First-principles data

1. PbS3 [P21/m]: HSE06 with spin-orbit coupling offset of the lowest direct bandgap above the fundamental bandgap (HSE06 hybrid functional with spin–orbit interaction) 0.10 eV, spin–orbit lowering of the HSE06 gap E_g 0.00 eV